DFT results

[DFT-LDA] romarchite (SnO): unit cell volume = 66.64 Å³, number of atoms in the cell = 4